Computed values

Cu₄AcNd₃O₁₂ (space group Im3̄, cubic)
functional: r2SCAN
relative mass loss Δm/m_0 for the first O₂ release step: 0.7 %

Ta₂ZrMgO₈ (space group P2, monoclinic), O-site N (site 2 of 4), 1/16 substitution
functional: PBEsol
net spin magnetic moment per cell: 1 Bohr magnetons

PbRh₂Gd₂ (space group Cmmm, orthorhombic)
functional: r2SCAN
net spin moment: 0.00 Bohr magnetons per atom

La2Mg3Zn (space group R-3m)
functional: r2SCAN
worst-axis ρ_0λ: 19.0 ×10⁻¹⁶ Ω m²

UPa₂LiO₈ (space group F222, orthorhombic)
functional: r2SCAN
saturation magnetization: 0.077 T

Pt₃TaCa₂Ge₄ (space group P4̄m2, tetragonal)
functional: r2SCAN
B_0: 120 GPa

Ga₃YN₄ (space group Cm, monoclinic)
functional: HSE06
calculated energy band gap: 2.51 eV

VSn₂RbBr₈ (space group P1̄, triclinic)
functional: r2SCAN with spin–orbit coupling
magnetocrystalline anisotropy energy per unit volume: 0.063 MJ/m³
spin magnetization μ₀M: 0.06 T

GaZn₃Ca₃ (space group C2/m, monoclinic)
functional: r2SCAN
imaginary part of the interband dielectric function at 0.5 eV: 89
imaginary part of the interband dielectric function at 0.75 eV: 47
imaginary part of the interband dielectric function at 1 eV: 31
imaginary part of the interband dielectric function at 1.25 eV: 22
imaginary part of the interband dielectric function at 1.5 eV: 19
imaginary part of the interband dielectric function at 2 eV: 12

CuSbF7 (space group Imma)
functional: r2SCAN
net spin moment: 0.00 Bohr magnetons per atom

PdDy₂BaO₅ (space group P4/mbm, tetragonal), Pd antisite on the Ba site
functional: r2SCAN with HSE06 band edges
remark: 4f levels left out
(-/2-) double acceptor level above the valence band: 2.71 eV
(-/2-) double acceptor level below the conduction band: 1.18 eV

AlZnAgF₆ (space group P3̄1c, trigonal), hole carriers
functional: HSE06 with spin–orbit coupling
remark: The holes are so heavy that they may hop rather than move in bands, which the calculation assumes
600 K Seebeck coefficient when doped to 1e+18 carriers per cubic centimeter: 848 uV/K
600 K Seebeck coefficient when doped to 1e+19 carriers per cubic centimeter: 650 uV/K
600 K Seebeck coefficient when doped to 1e+20 carriers per cubic centimeter: 451 uV/K
600 K Seebeck coefficient when doped to 1e+21 carriers per cubic centimeter: 252 uV/K

HgAg₂GeS₄ (space group I4̄2m, tetragonal), Hg-site Er, in the growth regime where the defect forms most readily
functional: r2SCAN with HSE06 band edges
defect formation energy with E_F halfway between the VBM and CBM: 0.77 eV

ZnNa₂Ge (space group Cmcm, orthorhombic)
functional: HSE06 with spin–orbit coupling
σ/τ at zero doping and T = 300 K: 3.9 ×10¹⁸ per Ω m s
σ/τ at zero doping and T = 600 K: 6.4 ×10¹⁸ per Ω m s
σ/τ at zero doping and T = 900 K: 9.8 ×10¹⁸ per Ω m s

TlO(OH) (space group Pmn21), (001) surface
functional: r2SCAN
remark: may be polar
specific surface energy: 0.71 J m-2

ZnLiKO₂ (space group C2/m, monoclinic)
functional: r2SCAN
r.m.s. amplitude of vibration of zinc parallel to the a axis at 298 K: 0.082 angstrom
u_rms(Zn) along b at 298 K: 0.085 angstrom
r.m.s. amplitude of thermal vibration of Zn along the c-axis at T = 298 K: 0.085 angstrom
r.m.s. amplitude of vibration of oxygen parallel to the a axis at 298 K: 0.097 angstrom
u_rms(O) along b at 298 K: 0.085 angstrom
r.m.s. amplitude of thermal vibration of O along the c-axis at T = 298 K: 0.090 angstrom

Ba2Pb(AsO4)2 (space group R-3m)
functional: r2SCAN
m* of holes parallel to the (001) plane: 3.3 mₑ
hole effective mass along the c axis: 2.8 mₑ

ordered BaGa₁.₅Al₂.₅ (space group P4̄m2, tetragonal)
functional: r2SCAN
Re ε_r at 633 nm wavelength: 7.0
imaginary part of the relative permittivity at 633 nm: 33

PdNbSi (space group Pnma, orthorhombic), (010) face, thickness t = 7.5 Å
functional: r2SCAN+D3(BJ)-ATM
N(E) within ~0.2 eV of E_F: 0.707 states/eV per atom

FeCdCl₁₄ (space group P1, triclinic)
functional: HSE06
calculated energy band gap: 0.73 eV

LaIrIn (space group C2/m)
functional: r2SCAN
principal EFG component V_zz at the La site: 5.45 ×10²¹ V/m²
abs(C_Q) for La: 27.2 MHz
highest zero-field quadrupole resonance frequency of the La nuclei: 5.72 MHz
principal EFG component V_zz at the In site: 12.3 ×10²¹ V/m²
η_Q(In): 0.90

V₂CrCsO₇ (space group P2/c, monoclinic), at T = 600 K
functional: r2SCAN+U
upper cut-off frequency enclosing 50% of the integrated spectral thermal conductivity κ(ω) for 100 nm grains: 86 cm⁻¹
upper cut-off frequency enclosing 90% of the integrated spectral thermal conductivity κ(ω) for 100 nm grains: 392 cm⁻¹

MgNi2Sn4 (space group R-3m)
functional: r2SCAN
DOS at the Fermi level: 0.33 per eV per atom

YPdPb (space group P-62m)
functional: r2SCAN
mean atoms-in-molecules (AIM) basin volume for Y: 16.2 Å3
mean atoms-in-molecules (AIM) basin volume for Pd: 24.4 Å3
mean atoms-in-molecules (AIM) basin volume for Pb: 27.3 Å3

HgFrF₄ (space group C2/c, monoclinic)
functional: HSE06
calculated smallest direct band-gap energy E_g,dir: 2.12 eV
bandgap calculated with spin–orbit coupling (SOC): 2.06 eV

Tl2CuPdCl6 (space group I4/mmm)
functional: r2SCAN
V/N: 23.3 A^3/atom

Fe₃Ba₂O₈ (space group P1̄, triclinic), at T = 300 K
functional: r2SCAN+U
size of cubic forces relative to harmonic forces in per cent for classical thermal motion: 17
percent of heat-carrying phonon scattering due to four-phonon processes: 8
percentage contribution of tunneling to thermal conductivity: 10

PbNaB₅O₉ (space group P2₁/c, monoclinic), Na antisite on the Pb site, in the growth regime where the defect forms most readily
functional: r2SCAN with HSE06 band edges
remark: further charges may be stable
formation energy E_f of the defect with charge 0 for a Fermi level at the top of the valence band: 0.97 eV
formation energy E_f of the defect with charge -1 for a Fermi level at the top of the valence band: 3.03 eV

NbK₃Se₄ (space group Pnma, orthorhombic), Se-site Br, 8d (0.17, 0.57, 0.95), at the defect's most favourable chemical potentials
functional: r2SCAN+rVV10 with HSE06 band edges
remark: further charges may be stable
defect formation energy with E_F halfway between the VBM and CBM: 1.16 eV

Cu₁₅Pr₂Li₂ (space group R3̄m, rhombohedral), (101̄0) face
functional: r2SCAN
electron work function: 3.97 eV

Os(0001) in contact with fluorite-type CeO₂(111)
functional: r2SCAN+rVV10
remark: this method failed a lab check: a work of adhesion's change between two substrates
work of interfacial separation per unit area: 1.87 J m-2
adhesion work (no more than twice the surface energy of the metal): 1.87 J m-2
equilibrium wetting angle θ_eq: 119 deg

YRbO₂ (space group R3̄m, rhombohedral), at T = 600 K
functional: r2SCAN
lattice contribution to the thermal conductivity: 3.5 W m-1 K-1
κ_L (isotopically pure): 3.5 W m-1 K-1
lattice thermal conductivity at a crystallite size of 100 nm: 3.0 W m-1 K-1
lattice thermal diffusivity: 1.5 mm²/s
C_V/V: 2.34 MJ/(m³ K)
heat-capacity-weighted anharmonic linewidth (% of frequency): 4.1